r2SCAN+U predicts that triclinic VLi2IO7 [P1] has a unit cell volume (Z = 1) of 125.9 Å³.
r2SCAN+rVV10 gives orthorhombic AuHgCsSe2 [Cmme] a unit cell volume (Z = 4) of 611.8 Å³.
r2SCAN predicts that Sr2Cd2P3 [C2/m] has a unit cell volume (28 atoms) of 686.0 Å³ and a volume per atom of 24.50 Å³.
rMS-RPBEl predicts that tetragonal CuY3 [P4/mmm] has a unit cell volume (4 atoms) of 110.2 Å³ and a volume per atom of 27.54 Å³.
r2SCAN gives hexagonal NiTiAs [P-62m] a unit cell volume (9 atoms) of 123.3 Å³.
LDA predicts that tetragonal AlW4Ta5 [P4/mmm] has a unit cell volume (Z = 1) of 161.1 Å³.
r2SCAN predicts that hexagonal SnAgSc [P-62m] has a unit cell volume of 191.8 Å³ and a number of atoms in the cell of 9.
r2SCAN+rVV10 gives Ca2Hg5In [Amm2] a unit cell volume of 385.1 Å³ and a number of atoms in the cell of 16.
HSE06+D3(BJ) predicts that monoclinic Pt2VS6 [C2/m] has a unit cell volume of 328.7 Å³ and a number of formula units Z of 2.
PBEsol gives In2AlB2N5 [Cm] a unit cell volume of 199.2 Å³ and a number of formula units Z of 2.
PBEsol gives NiOsTe4 [P21/c] a unit cell volume (Z = 2) of 258.5 Å³.
PBEsol gives TiAu4Al [Cmmm] a unit cell volume of 195.0 Å³ and a number of formula units Z of 2.
r2SCAN gives monoclinic Ti5ZrC6 [C2/m] a unit cell volume (24 atoms) of 255.6 Å³ and a volume per atom of 10.65 Å³.
r2SCAN predicts that monoclinic Zn6NbZrY4 [C2/m] has a unit cell volume of 491.9 Å³ and a number of formula units Z of 2.
r2SCAN gives Sr5ZnGa4 [P4/mmm] a unit cell volume (10 atoms) of 292.5 Å³.
r2SCAN+U predicts that monoclinic Pu2ICl3 [C2/m] has a unit cell volume of 933.6 Å³, a number of formula units Z of 4 and a volume per atom of 38.90 Å³.